Task: estimate the r2SCAN meta-GGA result for LiNb13O33 (C2/m).
Answer: bulk modulus (K) 163 GPa

Task: estimate the r²SCAN+rVV10 result for C20H12FeN8Pd (P-1).
Answer: bulk modulus (K) 16.6 GPa

Task: estimate the r2SCAN meta-GGA result for Y2AuN (Cmcm).
Answer: bulk modulus (K) 111 GPa

Q: What does r2SCAN meta-GGA give for Ti4ZnIn3 (P4/mmm)?
A: The bulk modulus (K) is 102 GPa.